First-principles data

1. Ca2InBiN in P4/mmm: DFT (r2SCAN) density of states at the Fermi level with spin-orbit coupling 0.18 per eV per atom
2. CaIr2Al2 in P4/mbm: DFT (r2SCAN) density of states at the Fermi level with spin-orbit coupling 0.29 per eV per atom, cohesive energy Ec including the spin-orbit interaction 5.21 eV/atom
3. MoPt14Cu in P4/mmm: DFT (r2SCAN) density of states at the Fermi level with spin-orbit coupling 1.10 per eV per atom
4. V6AuAl5 in Immm: DFT (r2SCAN) density of states at the Fermi level with spin-orbit coupling 0.26 per eV per atom
5. YPtSn in Pnma: DFT (r2SCAN) density of states at the Fermi level with spin-orbit coupling 0.42 per eV per atom
6. AcBaMnO4 in #107: r2SCAN+U density of states at the Fermi level with spin-orbit coupling 0.13 per eV per atom
7. Pd3Pt4Rh in #71: DFT (r2SCAN) density of states at the Fermi level with spin-orbit coupling 1.16 per eV per atom
8. Ca2PdPtZn in #44: DFT (r2SCAN) density of states at the Fermi level with spin-orbit coupling 0.40 per eV per atom
9. Cu3S2Sb in #12: DFT (r2SCAN) density of states at the Fermi level with spin-orbit coupling 0.51 per eV per atom
10. Ga2Sc7Te2 in #44: DFT (r2SCAN) density of states at the Fermi level with spin-orbit coupling 0.58 per eV per atom
11. Ce5N8Th3 in #166: DFT (r2SCAN) density of states at the Fermi level with spin-orbit coupling 0.73 per eV per atom
12. Mg2Au3 in I4/mmm: DFT (r2SCAN) density of states at the Fermi level with spin-orbit coupling 0.26 per eV per atom
13. Ir2In5 in C2/c: DFT (r2SCAN) density of states at the Fermi level with spin-orbit coupling 0.30 per eV per atom
14. HfNiZn in #189: DFT (r2SCAN) density of states at the Fermi level with spin-orbit coupling 0.62 per eV per atom, cohesive energy Ec including the spin-orbit interaction 4.46 eV/atom
15. Au2GeMn in #51: DFT (r2SCAN) density of states at the Fermi level with spin-orbit coupling 0.34 per eV per atom
16. Hf4Mn5V3 in #38: DFT (r2SCAN) density of states at the Fermi level with spin-orbit coupling 0.56 per eV per atom, cohesive energy Ec including the spin-orbit interaction 4.69 eV/atom
17. Pt3SnY in #107: DFT (r2SCAN) density of states at the Fermi level with spin-orbit coupling 0.49 per eV per atom
18. Co4Hf5Pt in #123: DFT (r2SCAN) density of states at the Fermi level with spin-orbit coupling 0.53 per eV per atom, cohesive energy Ec including the spin-orbit interaction 5.91 eV/atom
19. Ba2Au7Al in P-4m2: DFT (r2SCAN) density of states at the Fermi level with spin-orbit coupling 0.35 per eV per atom
20. Au3In4Pd4 in #71: DFT (r2SCAN) density of states at the Fermi level with spin-orbit coupling 0.29 per eV per atom
21. CuTeY4 in #62: DFT (r2SCAN) density of states at the Fermi level with spin-orbit coupling 0.71 per eV per atom
22. Hf3Ni7Si4 in #12: DFT (r2SCAN) density of states at the Fermi level with spin-orbit coupling 0.61 per eV per atom, cohesive energy Ec including the spin-orbit interaction 5.65 eV/atom
23. SrCuVTe3 in P21/m: r2SCAN+rVV10 density of states at the Fermi level with spin-orbit coupling 0.55 per eV per atom
24. Ba2Bi4Mg3 in #64: r2SCAN+rVV10 density of states at the Fermi level with spin-orbit coupling 0.27 per eV per atom